InAlSb2 (P3m1) / SCAN / unit cell volume (4 atoms) 126.3 Å³ / volume per atom 31.57 Å³
α-Mg3Sb2 / r²SCAN / unit cell volume (5 atoms) 130.9 Å³
rock salt ScN / PET-MAD (a learned potential that was trained on r2SCAN), at its own relaxed structure and not DFT's / volume of the conventional unit cell 89.76 Å³ / number of atoms in the cell 8 / volume per atom 11.22 Å³
S1 Sc2 Se1 (P6_3/mmc, hexagonal) / MACE-MPA-0 (machine-learned potential) / unit cell volume 153.9 Å³ / number of formula units Z 2
Ir1 Si3 Th1 (I4mm, tetragonal) / r²SCAN / unit-cell volume 177.1 Å³ / number of formula units Z 2 / volume per atom 17.71 Å³
Sr2HfTiO6 (Amm2) / MACE-MPA-0 (machine-learned potential) / unit cell volume (20 atoms) 268.8 Å³
Nd2PtGe3 (Pmm2) / r²SCAN / volume of the conventional unit cell (6 atoms) 133.3 Å³
Al1 Cl6 Li3 (R3, rhombohedral) / HSE06 / cell volume (hexagonal axes, 30 atoms) 763.5 Å³ / volume per atom 25.45 Å³
As1 B2 Ga2 N2 Sb1 (Cm, monoclinic) / HSE06 / volume of the conventional unit cell 220.5 Å³ / number of atoms in the cell 16
In3B3N4P2 (P3m1) / rev-vdW-DF2 / unit cell volume (12 atoms) 161.8 Å³
Ce1 Ni1 Sn1 (Pnma, orthorhombic) / r²SCAN / conventional cell volume 259.4 Å³ / number of atoms in the cell 12
In4 S2 Se1 Te1 (Pm, monoclinic) / LDA / cell volume V 202.2 Å³ / number of formula units Z 1